Simulation summary

With r²SCAN+rVV10, we obtain for the bismuth zirconium sulfide Bi$_2$ZrS$_5$ [C2/m, No. 12] an average volume per atom of 27.1 Å³ per atom.